Calculated properties

r2SCAN+rVV10 run on ScInHfS5 (space group No. 166) finished: density = 4.50 g/cm³, energy above competing phases = 64 meV/atom, cohesive energy = 5.16 eV/atom, states at Fermi level = 0.09 per eV per atom